Computed values

## BaPtPb (space group P-6m2)
DFT-PBEsol results
conventional cell volume: 88.43 Å³
number of formula units Z: 1

## damiaoite (PtIn2)
DFT-PBEsol results
conventional cell volume: 258.9 Å³
number of formula units Z: 4

## orthorhombic GdSO4F (space group Pnma)
PBE+U results
conventional cell volume: 394.0 Å³
number of atoms in the cell: 28
volume per atom: 14.07 Å³

## Cu2TlGaSe4 (space group I-42m)
DFT (LDA) results
conventional cell volume: 365.0 Å³
number of atoms in the cell: 16